DFT results

Crystal	Space group	System	Functional	Result
Fe(NO3)3·5H2O	#2	-	r2SCAN+U+rVV10	m(Fe) 4.09 μB
CrCuNb2	#225	-	r2SCAN-L	D(E) averaged from about 0.2 eV below to about 0.2 eV above E_F 0.849 states/eV per atom
HgGeS	Pmmn	(012) surface, ending in Ge over Hg	r2SCAN+rVV10	mean in-plane tensile surface stress -0.1 N/m
BrI2Sc2	#12	-	r2SCAN+rVV10	EFG tensor eigenvalue V_zz for Br -5.75 ×10²¹ V/m²; asymmetry parameter η of the Br EFG tensor 0.79; magnitude of e²qQ/h at the Br site 42.9 MHz; highest zero-field quadrupole resonance frequency of the Br nuclei 23.6 MHz